Calculated properties

With r²SCAN+U, we obtain for CrGaO6Sn [P4_2nm, tetragonal] (at 300 K) a cubic-to-harmonic force ratio in percent at classical thermal displacements of 15, a 4ph percentage of the scattering rate of heat-carrying modes of 6 and a percentage contribution of tunneling to thermal conductivity of 10.
Calculations on dicalcium cuprate (Ca2CuO3) [Immm, orthorhombic] (at 600 K) with r2SCAN yield a cubic-to-harmonic force ratio in percent at classical thermal displacements of 23, a 4ph percentage of the scattering rate of heat-carrying modes of 15 and a percentage contribution of tunneling to thermal conductivity of 11.
With r2SCAN, we obtain for B18CScSi4 [C2/m, monoclinic] (at 600 K) a cubic-to-harmonic force ratio in percent at classical thermal displacements of 18, a 4ph percentage of the scattering rate of heat-carrying modes of 10 and a percentage contribution of tunneling to thermal conductivity of 14.
Calculations on Na8P4Sn [Fd-3m, cubic] (at 300 K) with r2SCAN yield a cubic-to-harmonic force ratio in percent at classical thermal displacements of 24, a 4ph percentage of the scattering rate of heat-carrying modes of 10 and a percentage contribution of tunneling to thermal conductivity of 26.
With r2SCAN, we obtain for Fe2Nd2O3Se2 [I4/mmm, tetragonal] (at 600 K) a cubic-to-harmonic force ratio in percent at classical thermal displacements of 26, a 4ph percentage of the scattering rate of heat-carrying modes of 24 and a percentage contribution of tunneling to thermal conductivity of 12.
With r²SCAN+rVV10, we obtain for Ag2MnInSe4 [I-4] (at 300 K) a cubic-to-harmonic force ratio in percent at classical thermal displacements of 26, a 4ph percentage of the scattering rate of heat-carrying modes of 35 and a percentage contribution of tunneling to thermal conductivity of 11.
Calculations on PrRbSe2 [R-3m, rhombohedral] (at 300 K) with r²SCAN+rVV10 yield a cubic-to-harmonic force ratio in percent at classical thermal displacements of 22, a 4ph percentage of the scattering rate of heat-carrying modes of 10 and a percentage contribution of tunneling to thermal conductivity of 2.
With r2SCAN, we obtain for zinc-blende magnesium sulfide (at 300 K) a cubic-to-harmonic force ratio in percent at classical thermal displacements of 21, a 4ph percentage of the scattering rate of heat-carrying modes of 12 and a percentage contribution of tunneling to thermal conductivity of 0.00.
With r2SCAN, we obtain for Ca2N3Nb [Cmc2_1, orthorhombic] (at 600 K) a cubic-to-harmonic force ratio in percent at classical thermal displacements of 20, a 4ph percentage of the scattering rate of heat-carrying modes of 6 and a percentage contribution of tunneling to thermal conductivity of 5.
Calculations on lanthanum aluminate (LaAlO3) [Imma, orthorhombic] (at 600 K) with r2SCAN yield a cubic-to-harmonic force ratio in percent at classical thermal displacements of 16, a 4ph percentage of the scattering rate of heat-carrying modes of 15 and a percentage contribution of tunneling to thermal conductivity of 18.
With r²SCAN+rVV10, we obtain for Mg4TeSe3 [R3m] (at 300 K) a cubic-to-harmonic force ratio in percent at classical thermal displacements of 22, a 4ph percentage of the scattering rate of heat-carrying modes of 16 and a percentage contribution of tunneling to thermal conductivity of 1.
With r2SCAN, we obtain for ν-dysprosium borate [P-1, triclinic] (at 300 K) a cubic-to-harmonic force ratio in percent at classical thermal displacements of 13, a 4ph percentage of the scattering rate of heat-carrying modes of 8 and a percentage contribution of tunneling to thermal conductivity of 12.
Calculations on FGeSr [R-3m, rhombohedral] (at 600 K) with r2SCAN yield a cubic-to-harmonic force ratio in percent at classical thermal displacements of 27, a 4ph percentage of the scattering rate of heat-carrying modes of 11 and a percentage contribution of tunneling to thermal conductivity of 8.
Calculations on Cu2O4Sc [C2/c, monoclinic] (at 600 K) with r2SCAN yield a cubic-to-harmonic force ratio in percent at classical thermal displacements of 23, a 4ph percentage of the scattering rate of heat-carrying modes of 6 and a percentage contribution of tunneling to thermal conductivity of 10.
With r2SCAN, we obtain for NaBe4SbO7 [P63mc] (at 600 K) a cubic-to-harmonic force ratio in percent at classical thermal displacements of 18 and a percentage contribution of tunneling to thermal conductivity of 12.
Calculations on c-Zr3N4 [I-43d] (at 600 K) with r2SCAN yield a cubic-to-harmonic force ratio in percent at classical thermal displacements of 14 and a 4ph percentage of the scattering rate of heat-carrying modes of 8.
With r²SCAN+U, we obtain for tetragonal spinel copper chromite (at 300 K) a cubic-to-harmonic force ratio in percent at classical thermal displacements of 15, a 4ph percentage of the scattering rate of heat-carrying modes of 12 and a percentage contribution of tunneling to thermal conductivity of 8.
Calculations on As2K2Pt [Cmcm, orthorhombic] (at 300 K) with r²SCAN+rVV10 yield a cubic-to-harmonic force ratio in percent at classical thermal displacements of 23, a 4ph percentage of the scattering rate of heat-carrying modes of 20 and a percentage contribution of tunneling to thermal conductivity of 17.
With r²SCAN+rVV10, we obtain for Sr4OBr6 [P63mc] (at 300 K) a cubic-to-harmonic force ratio in percent at classical thermal displacements of 20, a 4ph percentage of the scattering rate of heat-carrying modes of 12 and a percentage contribution of tunneling to thermal conductivity of 26.
Calculations on O6Ru2Sr [P6_3/mcm, hexagonal] (at 600 K) with r2SCAN yield a cubic-to-harmonic force ratio in percent at classical thermal displacements of 23, a 4ph percentage of the scattering rate of heat-carrying modes of 10 and a percentage contribution of tunneling to thermal conductivity of 10.
Calculations on Ga2Se2SrTe2 [Cccm, orthorhombic] (at 300 K) with r²SCAN+rVV10 yield a cubic-to-harmonic force ratio in percent at classical thermal displacements of 19, a 4ph percentage of the scattering rate of heat-carrying modes of 9 and a percentage contribution of tunneling to thermal conductivity of 7.
Calculations on calcium thiogallate (CaGa2S4) [Cccm, orthorhombic] (at 600 K) with r2SCAN yield a cubic-to-harmonic force ratio in percent at classical thermal displacements of 24, a 4ph percentage of the scattering rate of heat-carrying modes of 15 and a percentage contribution of tunneling to thermal conductivity of 15.
With r2SCAN, we obtain for strontium hexaaluminate (SrAl12O19) [P6_3mc, hexagonal] (at 600 K) a cubic-to-harmonic force ratio in percent at classical thermal displacements of 16, a 4ph percentage of the scattering rate of heat-carrying modes of 9 and a percentage contribution of tunneling to thermal conductivity of 41.
With r2SCAN, we obtain for teepleite (BClH4Na2O4) (at 300 K) a cubic-to-harmonic force ratio in percent at classical thermal displacements of 17.